Simulation summary

| Compound | Space group | Case | Theory | Longitudinal stress in uniaxial tension (+) or compression (−) [GPa] |
|---|---|---|---|---|
| Ra2LaSbO6 | R-3 | +1.5% uniaxial strain along [11-20] | DFT (r2SCAN) | 2.195 |
| herzenbergite (SnS) | - | -2.25% axial strain along [010] at fixed cross-section | SCAN+rVV10 | -1.899 |